compound, symmetry, case, method, E_ads of CO (r2SCAN) [eV]
rhombohedral KUBr6, R-3, "(11-20) face, slab: large", DFT (r2SCAN), -0.20